Al4GaBN6 (Cm); DFT-PBEsol; lowest optical phonon at the zone centre (negative if imaginary): -209.3 cm⁻¹; mean electronic relative permittivity: 4.943; long-wavelength refractive index (mean over directions): 2.223
Hf2CuIn intermetallic (I4/mmm); PET-OMat-S (machine-learned potential); formation energy: -0.2 eV per atom
interfacial antimony impurity on silicon lattice sites, epitaxial NiSi2(111) on Si(111), type A, areal density 1.95 × 10¹⁴ cm⁻²; DFT (r2SCAN) (remark: a nearly equal site gives another shift; a lone dopant may differ; an idealized interface; this method failed its lab check); energy relative to the main interface site (in place of Si, in the interior of Si): 0.56 eV; energy relative to the main interface site (in place of Si, in the sixth atomic layer of Si): 0.48 eV; energy relative to the main interface site (in place of Si, in the third atomic layer of Si): 0.33 eV; energy relative to the main interface site (in place of Si, in the second atomic layer of Si): 0.10 eV; energy relative to the main interface site (in place of Si, in the first atomic layer of Si): 0.09 eV; energy relative to the main interface site (in place of Si, in the first atomic layer of NiSi2): 0.00 eV
thallium cerium sulfide (Tl4Ce3S8) (R-3m); r2SCAN+rVV10 shifted to the HSE06 gap; calculated onset above band gap: 0.09 eV; onset of direct absorption at 10 per μm: 1.99 eV; direct absorption at 589 nm: 12 per μm; efficiency of an ideal solar cell 0.5 μm thick by direct absorption: 26.9 %